With MACE-MPA-0 (machine-learned potential), we obtain for a neutral sulfur-on-tellurium antisite defect (site 2 of 4) in ordered Mg0.4Hg0.6S0.2Te0.8 (Cm) (pure-element reservoirs, 30-atom supercell) a defect formation energy of -0.05 eV.
Calculations on a neutral vacant tellurium site (next to 4 In and 2 Li) in lithium indium ditelluride (P4/mmm) (pure-element reservoirs, 32-atom supercell) with PW91 (remark: doubtful: it includes the strain energy of another functional's geometry) yield a defect formation energy of 0.56 eV.
With PET-MAD-S 1.6+D3(BJ) (machine-learned potential), we obtain for neutral interstitial tungsten in ordered W0.5Mo0.5S2 (P-6m2) (pure-element reservoirs, 24-atom supercell) a defect formation energy of 1.70 eV.
With DFT-LDA, we obtain for a neutral indium-on-silicon antisite defect (8-fold site) in In4BaSi3 (P4/mmm) (pure-element reservoirs, 32-atom supercell) (remark: doubtful: it includes the strain energy of another functional's geometry) a defect formation energy of -0.80 eV.
With DFT-LDA, we obtain for a neutral aluminum-on-zinc antisite defect (site 2 of 2) in ordered ZnGa0.5Al1.5O4 (P1) (pure-element reservoirs, 28-atom supercell) (remark: doubtful: it includes the strain energy of another functional's geometry) a defect formation energy of -1.93 eV.
With DFT (PBEsol), we obtain for a neutral magnesium-on-sodium antisite defect in MgNaBO3 (C2/c) (pure-element reservoirs, 36-atom supercell) a defect formation energy of 2.12 eV.
Calculations on neutral hydrogen in an interstitial position in thorium oxide selenide (P4/nmm) (pure-element reservoirs, 24-atom supercell) with MACE-MPA-0+D3(BJ) (machine-learned potential) yield a defect formation energy of 0.91 eV.
Calculations on a neutral Sc vacancy (site 1 of 2) in Sc4InGaN6 (C2/m) (24-atom cell, from the pure elements) with SevenNet-0 (machine-learned potential) yield a defect formation energy of 7.40 eV.
Calculations on a neutral niobium-on-molybdenum antisite defect in MoNb (Cmmm) (-1.5% biaxial (100) strain, 32-atom supercell, Nb-rich conditions) with DFT (PBEsol) yield a defect formation energy of 0.00 eV.
With DFT (PBEsol), we obtain for neutral interstitial phosphorus in B2PSb (P3m1) (pure-element reservoirs, 36-atom supercell) (remark: doubtful: it includes the strain energy of another functional's geometry) a defect formation energy of 3.65 eV.
Calculations on a neutral Si vacancy in NaSiBO4 (I-4) (Si-rich) with r2SCAN meta-GGA yield a defect formation energy of 13.67 eV.
With MACE-MPA-0 (machine-learned potential), we obtain for a neutral vacant titanium site (next to 6 C) in Ti4C3N (R-3m) (pure-element reservoirs, 32-atom supercell) a defect formation energy of 7.31 eV.
Calculations on a neutral vacant oxygen site in scheelite-type zirconium orthogermanate (under oxygen-rich conditions) with r2SCAN meta-GGA yield a defect formation energy of 4.40 eV.
Calculations on a neutral Li interstitial in Cd4Hg2S3Se3 (P3m1) (36-atom cell, from the pure elements) with PBE+D3(BJ) (remark: doubtful: it includes the strain energy of another functional's geometry) yield a defect formation energy of -1.08 eV.
Calculations on a neutral vacant lithium site in LiC (Immm) (32-site supercell, μ_C at the C-rich limit) with DFT-LDA (remark: doubtful: it includes the strain energy of another functional's geometry) yield a defect formation energy of 4.86 eV.
Calculations on a neutral vacant oxygen site in TaAc2LiO6 (R-3) (under oxygen-rich conditions) with r2SCAN meta-GGA yield a defect formation energy of 6.76 eV.
Calculations on neutral hydrogen in an interstitial position in ordered Al0.5In1.5S3 (R3) (pure-element reservoirs, 30-atom supercell) with DFT (PBEsol) yield a defect formation energy of 1.02 eV.
With r2SCAN meta-GGA, we obtain for a neutral vacant oxygen site (6-fold site) in A-lanthanum(III) oxide (30-site supercell, μ_O at the O-rich limit) a defect formation energy of 6.59 eV.
Calculations on a neutral vacant selenium site in rhombohedral germanium monoselenide (32-site supercell, μ_Ge at the Ge-rich limit) with DFT (PBE) (remark: doubtful: it includes the strain energy of another functional's geometry) yield a defect formation energy of 1.55 eV.
Calculations on a neutral vacant silicon site (site 3 of 3) in Si5P6O25 (R-3) (pure-element reservoirs, 36-atom supercell) with MACE-MPA-0+D3(BJ) (machine-learned potential) yield a defect formation energy of 14.52 eV.
Calculations on a neutral vacant boron site (site 1 of 3) in hP12-tungsten diboride (P63/mmc) (48-site supercell, μ_B at the B-rich limit) with DFT (PBE) (remark: doubtful: it includes the strain energy of another functional's geometry) yield a defect formation energy of 2.51 eV.
With r2SCAN+D4, we obtain for a neutral vacant zinc site in ordered Mg0.5Zn0.5O (R-3m) (in-plane biaxial strain of -1.5%, (0001) orientation (pseudocubic {111}), 28-atom simulation cell, elemental phases as reference) (remark: doubtful: it includes the strain energy of another functional's geometry) a defect formation energy of 5.64 eV.
Calculations on a neutral vacant oxygen site in VTaO5 (Pnma) (under oxygen-rich conditions) with r2SCAN meta-GGA yield a defect formation energy of 4.54 eV.
With MACE-MPA-0 (machine-learned potential), we obtain for a neutral vacant yttrium site (site 2 of 2) in ordered YSc0.5Ga0.5N2 (R3m) (pure-element reservoirs, 32-atom supercell) a defect formation energy of 6.01 eV.